We ran r2SCAN meta-GGA on orthorhombic CsBa₂CaGe₄ in Pmmn, #59 and found that its unit cell volume (16 atoms) is 519.5 Å³ and its volume per atom is 32.47 Å³. When monoclinic Pd₄Sn in P2/m, #10 is calculated with SCAN+rVV10, the unit cell volume (Z = 1) is 85.54 Å³ and the volume per atom is 17.11 Å³. When tetragonal SnSiO₄ in I-4, #82 is calculated with optB88-vdW, the unit cell volume is 198.5 Å³ and the number of atoms in the cell is 12. When tetragonal CuAuCdSiTe₄ in I-4, #82 is calculated with DFT (PBEsol), the unit cell volume (16 atoms) is 458.2 Å³. When ZnCl2 in Pnma is calculated with r2SCAN meta-GGA, the unit cell volume is 253.9 Å³ and the number of formula units Z is 4. When monoclinic Ag₂HfIrO₅ in C2/m, #12 is calculated with r2SCAN meta-GGA, the unit cell volume (Z = 4) is 466.9 Å³. We ran LAK on VMo in Pm-3m and found that its unit cell volume (2 atoms) is 29.88 Å³. We ran MACE-MPA-0 (machine-learned potential) on trigonal LaAl₂Ge₂ in P-3m1, #164 and found that its unit cell volume (Z = 1) is 113.4 Å³.